Computed values

According to r2SCAN, monoclinic Ta2Se3 [P2_1/m, no. 11] has a cell volume V of 203.4 Å³, a number of atoms in the cell of 10 and a volume per atom of 20.34 Å³.